Simulation summary

Q: What does r2SCAN+rVV10 give for As2Te (space group P-3m1)?
A: The hull distance is 51 meV per atom, the E_coh is 2.83 eV per atom, the D(EF) is 0.05 per eV per atom, the unenhanced Sommerfeld coefficient γ is 0.39 mJ/(mol K²), the density is 6.16 g/cm^3 and the formation energy with SOC is 0.048 eV per atom.